DFT results

Within PBEsol+DMFT at 600 K, paramagnetic, trigonal FeLaBr (P-3m1) (double counting: following, kelvin: 600) is found to have a gap in the paramagnetic DMFT spectral function of 0.0 eV, a DMFT mass enhancement of 2.3, a Sommerfeld parameter γ per f.u. in dynamical mean-field theory (DMFT) of 19.1 mJ/(mol K²), a maximum single-axis long-lived local moment of the paramagnetic phase from DMFT of 1.0 Bohr magnetons and a maximum DMFT instantaneous local moment √⟨m_z²⟩ of 2.10 Bohr magnetons.